Simulation summary

A gallium-site vacancy in BaGaSnH (space group P3m1, #156) was studied in r2SCAN with HSE06 band edges (remark: further charges may be stable), where its unpaired electrons (charge 0) equals 1, its unpaired electrons (charge -1) equals 2, its unpaired electrons (charge -2) equals 1 and its unpaired electrons (charge -3) equals 0.00.

Mn2CoIr (space group I-4m2) was studied in DFT (r2SCAN), where its states at Fermi level with spin-orbit coupling equals 0.65 per eV per atom and its cohesive energy with spin-orbit coupling equals 4.62 eV/atom.

HfCoNi2 (space group P4/mmm) was studied in DFT (r2SCAN), where its states at the Fermi level equals 0.52 per eV per atom.

Within r2SCAN with HSE06 band edges, carbon at the oxygen position in Na$_{3}$SbO$_{3}$ (space group I$\bar{4}$3m, #217) is found to have a transition level above valence band (0/-1) of 3.03 eV, a transition level below conduction band (0/-1) of 1.05 eV, a transition level above valence band (-1/-2) of 3.72 eV and a transition level below conduction band (-1/-2) of 0.37 eV.

Within DFT (r2SCAN), YMgSn (space group I4/mmm, #139) is found to have a volume of 25.6 Å³ per atom.

Within DFT (r2SCAN), Ru$_{2}$Si deposited on Si(110), with Zn segregated at the interface is found to have an interface energy of -0.17 J/m².

Within r2SCAN+SOC, ScV2Ga4 (space group I4/mmm) is found to have a magnetic anisotropy constant of -0.15 MJ/m³ and a magnetic anisotropy energy of -0.050 meV per magnetic atom.

Within DFT (r2SCAN), a (1 1 1)-oriented TaV$_{3}$B$_{6}$ surface (space group Amm2, #38) is found to have a surface energy of 2.86 J/m².

Hf$_{3}$ZrO$_{8}$ (space group P1, #1) was studied in hybrid DFT (HSE06), where its electronic permittivity equals 4.49, its refractive index equals 2.12, its birefringence equals 0.049, its reflectance below the gap equals 0.129 and its electronic polarisability equals 17.2 Å³ per formula unit.

La2N2Se (space group C2/c) was studied in DFT (r2SCAN), where its energy above hull equals 0.0 meV/atom, its cohesive energy equals 5.72 eV/atom and its density equals 6.35 g/cm³.

ordered Cd$_{0.8}$Zn$_{0.2}$Se (space group R3m, #160) was studied in r2SCAN+rVV10, where its distance to the next valence band equals 0.00 eV.

Within DFT (r2SCAN), Ag$_{3}$Zn$_{5}$ (space group Cmmm, #65) is found to have a permittivity at 633 nm (ε1) of -21 and a permittivity at 633 nm (ε2) of 17.

Mn$_{2}$Ti$_{3}$W(PO$_{4}$)$_{6}$ (space group R3, #146) was studied in r2SCAN+U, where its shear modulus equals 54.8 GPa, its Young's modulus equals 144 GPa, its Poisson ratio equals 0.31, its density equals 3.68 g/cm³, its hydrostatic bulk modulus equals 128 GPa and its universal anisotropy index equals 0.10.

RhTe6Br3 (space group R-3c) was studied in r2SCAN+rVV10, where its elastic constant (C11) equals 37.4 GPa, its elastic constant (C12) equals 12.2 GPa, its elastic constant (C13) equals 14.0 GPa, its elastic constant (C33) equals 61.2 GPa, its elastic constant (C44) equals 8.3 GPa and its elastic constant (C14) equals 6.6 GPa.

Within HISS, Ba$_{2}$CdGa$_{2}$O$_{6}$ (space group C2/m, #12) is found to have a lowest optical phonon at the zone centre (negative if imaginary) of -48.06 cm⁻¹.

Within AM05, LiYTe$_{2}$ (space group P$\bar{3}$m1, #164) is found to have a volume of 27.7 Å³ per atom.

beta-Tb was studied in DFT (r2SCAN), where its colour CIELAB (L*) equals 74, its colour CIELAB (a*) equals 1, its colour CIELAB (b*) equals -3 and its colour CIELAB (C*) equals 3.

SrIn$_{2}$NpBr$_{8}$ (space group P2/m, #10) was studied in r2SCAN+U, where its energy above hull equals 128 meV/atom and its density equals 4.19 g/cm³.

Sc$_{3}$CoAg$_{2}$ (space group Cmmm, #65) was studied in DFT (r2SCAN), where its states at the Fermi level equals 0.64 per eV per atom.

Within r2SCAN+rVV10 with HSE06 band edges, hexagonal YGa$_{2}$(10$\bar{1}$1) deposited on cubic perovskite KTaO$_{3}$(110) (remark: this method failed a lab check: a barrier's change between two metals on one substrate) is found to have an electron barrier of -0.191 eV and a hole barrier of 3.62 eV.

LaRhNiGa2 (space group I-4m2) (on the lattice of SrRhNiGa2) was studied in DFT (PBEsol), where its resistivity from phonons at 300 K (in the basal plane) equals 59.90 μΩ cm, its resistivity from phonons at 300 K (along c) equals 20.11 μΩ cm, its electron-phonon coupling constant λ equals 0.608 and its electrons' mean free path at 300 K equals 4.027 nm.

ThCoGa (space group P$\bar{6}$2m, #189) was studied in DFT (r2SCAN), where its shear modulus equals 46.0 GPa, its Young's modulus equals 122 GPa, its Poisson ratio equals 0.33, its density equals 10.8 g/cm³, its hydrostatic bulk modulus equals 117 GPa and its universal anisotropy index equals 0.15.

Interstitial Cd in CsCdBr3 (space group P63/mmc) (in the growth that favours it most) was studied in r2SCAN+rVV10 with HSE06 band edges (remark: further charges may be stable), where its formation energy with Fermi level in mid gap equals 1.65 eV.

SrGa7 (space group C2/m) was studied in DFT (r2SCAN), where its unscreened plasma energy of free electrons equals 4.29 eV, its least unscreened plasma energy over polarisations equals 2.68 eV, its lowest plasmon equals 12.77 eV, its plasmonic quality −ε1/ε2 at 633 nm equals 0.36, its sunlight absorbed by an opaque piece equals 29 % and its daylight through a 10 nm film equals 12 %.